Calculated properties

BiPSe3 in P21/m | DFT (r2SCAN) | volume of the unit cell (10 atoms) 262.6 Å³ | volume per atom 26.26 Å³
Cu2HgSnS4 in I-42m | DFT (r2SCAN) | cell volume (Z = 2) 341.4 Å³ | volume per atom 21.34 Å³
Pd4Si in Cmmm | HSE03 | volume of the unit cell (10 atoms) 151.5 Å³
hexagonal V₂GaSi in P6₃/mmc | BEEF-vdW | unit cell volume (8 atoms) 122.2 Å³